First-principles data

1. tetragonal Pt3Y2GeSi4 [P-4m2]: DFT (r2SCAN) E above hull 49 meV per atom, E_coh per atom 5.74 eV per atom, density of states at the Fermi level 0.28 per eV per atom, γ_bare 6.6 mJ/(mol K²), crystallographic density D_x 9.04 g/cm^3, formation energy with SOC -0.952 eV per atom
2. orthorhombic FeY3 [Cmcm]: DFT (r2SCAN) E above hull 103 meV per atom, E_coh per atom 4.16 eV per atom, density of states at the Fermi level 0.70 per eV per atom, γ_bare 6.60 mJ/(mol K²), crystallographic density D_x 4.91 g/cm^3
3. monoclinic AuPd8Se2 [Cm]: DFT (r2SCAN) E above hull 53 meV per atom, E_coh per atom 3.88 eV per atom, density of states at the Fermi level 0.61 per eV per atom, γ_bare 15.7 mJ/(mol K²), crystallographic density D_x 11.32 g/cm^3, formation energy with SOC -0.120 eV per atom
4. monoclinic GaPt2Sr2 [C2/c]: DFT (r2SCAN) E above hull 0.0 meV per atom, E_coh per atom 4.50 eV per atom, density of states at the Fermi level 0.24 per eV per atom, γ_bare 2.85 mJ/(mol K²), crystallographic density D_x 8.98 g/cm^3, formation energy with SOC -0.915 eV per atom
5. monoclinic ZnAu6Ti2 [C2/m]: DFT (r2SCAN) E above hull 39 meV per atom, E_coh per atom 3.83 eV per atom, density of states at the Fermi level 0.41 per eV per atom, γ_bare 8.73 mJ/(mol K²), crystallographic density D_x 14.77 g/cm^3, formation energy with SOC -0.374 eV per atom
6. trigonal Al2WV3C2 [P3m1]: DFT (r2SCAN) E above hull 45 meV per atom, E_coh per atom 6.01 eV per atom, density of states at the Fermi level 0.53 per eV per atom, γ_bare 10.00 mJ/(mol K²), crystallographic density D_x 7.06 g/cm^3, formation energy with SOC -0.452 eV per atom
7. triclinic Cs2IBr8 [P-1]: r2SCAN+rVV10 E above hull 58 meV per atom, E_coh per atom 2.12 eV per atom, density of states at the Fermi level 0.11 per eV per atom, γ_bare 3.0 mJ/(mol K²), crystallographic density D_x 4.06 g/cm^3, formation energy with SOC -0.774 eV per atom
8. tetragonal Ga3Pt4MgBa2 [P-4m2]: DFT (r2SCAN) E above hull 53 meV per atom, E_coh per atom 4.57 eV per atom, density of states at the Fermi level 0.47 per eV per atom, γ_bare 11.0 mJ/(mol K²), crystallographic density D_x 10.04 g/cm^3, formation energy with SOC -0.833 eV per atom